Calculated properties

orthorhombic cadmium magnesium zinc telluride (Cd2MgZnTe4) (No. 38) | r2SCAN meta-GGA | volume of the unit cell 529.7 Å³ | number of atoms in the cell 16
In6MoO12 (R-3) | HSE06 hybrid DFT | volume of the unit cell (hexagonal axes, 57 atoms) 697.1 Å³ | volume per atom 12.23 Å³
hexagonal Mg5Pd intermetallic (No. 189) | r2SCAN meta-GGA | volume of the unit cell (Z = 1) 116.6 Å³ | volume per atom 19.43 Å³
tetragonal thulium platinum boride (TmPt3B) (No. 99) | DFT (PBE) | volume of the unit cell 79.20 Å³ | number of formula units Z 1 | volume per atom 15.84 Å³
cubic barium iridium platinum selenide (Ba2IrPtSe6) (No. 225) | BLYP | volume of the unit cell (Z = 4) 1140 Å³ | volume per atom 28.51 Å³
trigonal SbTeBr (No. 156) | MACE-MPA-0+D3(BJ) (machine-learned potential) | volume of the unit cell (3 atoms) 101.3 Å³ | volume per atom 33.76 Å³
tetragonal Zr3Mo intermetallic (No. 129) | HSE12+SOC | volume of the unit cell 170.5 Å³ | number of formula units Z 2 | volume per atom 21.31 Å³
hexagonal LaSeF (No. 187) | DFT (PBEsol) | volume of the unit cell 61.90 Å³ | number of atoms in the cell 3 | volume per atom 20.63 Å³
IrPb (P6/mmm) | PET-OMAD-S (machine-learned potential) | volume of the unit cell 126.7 Å³ | number of formula units Z 3
tetragonal SiGeO4 (No. 109) | PET-OMAD-S (machine-learned potential) | volume of the unit cell 207.1 Å³ | number of formula units Z 4
Ga2Al3N3P2 (R3m) | MS-B86bl | volume of the unit cell (hexagonal axes, Z = 3) 433.1 Å³
orthorhombic magnesium lead oxide (MgPbO2) (No. 38) | rev-vdW-DF2 | volume of the unit cell (8 atoms) 115.3 Å³
monoclinic lithium copper oxide (LiCu2O2) (No. 12) | r2SCAN meta-GGA | volume of the unit cell (20 atoms) 199.2 Å³ | volume per atom 9.960 Å³
tetragonal Mn7Os intermetallic (No. 139) | DFT (PBEsol) | volume of the unit cell (16 atoms) 178.2 Å³ | volume per atom 11.14 Å³
RhIr3S6 (Pc) | r2SCAN meta-GGA | volume of the unit cell (20 atoms) 315.8 Å³
Zr2SiGe3N8 (Cm) | AM05 | volume of the unit cell 313.3 Å³ | number of formula units Z 2 | volume per atom 11.19 Å³
tetragonal Hf4IrAu intermetallic (No. 123) | r2SCAN-L | volume of the unit cell 117.7 Å³ | number of atoms in the cell 6 | volume per atom 19.62 Å³
cubic AgFeIr2 intermetallic (No. 225) | SOGGA | volume of the unit cell (Z = 4) 223.5 Å³
hexagonal scandium indium gallium carbide (Sc4InGaC2) (No. 187) | r2SCAN meta-GGA | volume of the unit cell 143.1 Å³ | number of formula units Z 1
tetragonal potassium silver selenide (KAgSe) (No. 129) | DFT (PBE) | volume of the unit cell (Z = 2) 161.3 Å³
Mg2IrAg (P4/mmm) | r2SCAN meta-GGA | volume of the unit cell (4 atoms) 65.16 Å³ | volume per atom 16.29 Å³
L21 Fe2MnSi | OFR2 | volume of the unit cell (Z = 4) 169.8 Å³
Al2AsSb (Aem2) | DFT (PBEsol) | volume of the unit cell (32 atoms) 830.1 Å³
C15 HfV2 (No. 227) | DFT (PBEsol) | volume of the unit cell 376.1 Å³ | number of atoms in the cell 24